Computed values

compound  symmetry  method  electrons outside the atoms per formula unit
Ba8BiP4  F-43m, cubic  r2SCAN+rVV10  0.37
Y5InSn2  I4/mcm  r²SCAN  0.26
Ba5In2As  I4/mcm, tetragonal  r²SCAN  0.09
Sc6Sn2B  Fm-3m, cubic  r²SCAN  0.44
Sc3MgO  Cm, monoclinic  r²SCAN  0.20
Ba4Sr2Ca5  Pbam, orthorhombic  r²SCAN  0.14
Ca5Au3  I4/mcm, tetragonal  r²SCAN  0.11
Sc9Ga3O2  P-3m1, trigonal  r²SCAN  0.59